Calculated properties

At the the Boltzmann equation for a metal (r²SCAN, scaled by Ziman's formula, with PBEsol's spin-orbit correction) level, PtCd in P4/mmm (spin-orbit: if heavy) shows a r2SCAN Ziman electron-phonon resistivity at 77 K, SOC-corrected where applicable of 0.91 μΩ cm.